First-principles data

According to PBEsol, Ir2Nd2O7 [Fd-3m] (remark: 4f moments left out) has a net moment per formula unit of 0.00 μB.
According to r²SCAN, Bi2Cu4CoNi5 [Cm] (remark: doubtful: it relaxed to a cell whose proportions differ from the given one's by over 8%; another spin order may be lower) has a total spin moment of 3.16 μB/formula unit.
According to r2SCAN+rVV10, MnP-type PdSi [Pnma] has a total magnetic moment per formula unit of 0.00 μB.
According to PBEsol, HfNbTi2O8 [Cmmm] (remark: another spin order may be lower) has a magnetic moment of 0.78 μB per formula unit.